Calculated properties

With r2SCAN, we obtain for HgZnO2 in I-42d a solar absorptance of an opaque sample of 81 %, a luminous transmittance T_lum for a 10 nm thin film of 74 %, a hyperbolic spectral bandwidth Δ(ħω) of 0.00 eV and an average imaginary part of the interband relative permittivity (800–2500 nm) of 4.4. Calculations on LiEu4B3N6 in Im-3m with r2SCAN yield a solar absorptance of an opaque sample of 79 %, a luminous transmittance T_lum for a 10 nm thin film of 81 % and an average imaginary part of the interband relative permittivity (800–2500 nm) of 7.8. Calculations on Ag2TeS3 in C2/c with r2SCAN yield a solar absorptance of an opaque sample of 50 %, a luminous transmittance T_lum for a 10 nm thin film of 16 %, a hyperbolic spectral bandwidth Δ(ħω) of 0.00 eV and an average imaginary part of the interband relative permittivity (800–2500 nm) of 11. Calculations on ZnPd2PtO6 in Cmmm with r2SCAN yield a solar absorptance of an opaque sample of 56 %, a luminous transmittance T_lum for a 10 nm thin film of 29 %, a hyperbolic spectral bandwidth Δ(ħω) of 0.00 eV and an average imaginary part of the interband relative permittivity (800–2500 nm) of 9.7. Calculations on tetragonal yttrium dicarbide in I4/mmm with r2SCAN yield a solar absorptance of an opaque sample of 12 %, a luminous transmittance T_lum for a 10 nm thin film of 83 %, a hyperbolic spectral bandwidth Δ(ħω) of 0.27 eV and an average imaginary part of the interband relative permittivity (800–2500 nm) of 0.98. Calculations on BaAgSe2 in P4/mmm with r2SCAN+rVV10 yield a solar absorptance of an opaque sample of 59 %, a hyperbolic spectral bandwidth Δ(ħω) of 0.88 eV and an average imaginary part of the interband relative permittivity (800–2500 nm) of 4.2. With r2SCAN, we obtain for CaAsO3 in Cmcm a solar absorptance of an opaque sample of 63 %, a hyperbolic spectral bandwidth Δ(ħω) of 2.93 eV and an average imaginary part of the interband relative permittivity (800–2500 nm) of 0.03. Calculations on YbBeH4 in C2/c with r2SCAN yield a solar absorptance of an opaque sample of 78 %, a luminous transmittance T_lum for a 10 nm thin film of 71 %, a hyperbolic spectral bandwidth Δ(ħω) of 0.00 eV and an average imaginary part of the interband relative permittivity (800–2500 nm) of 7.7.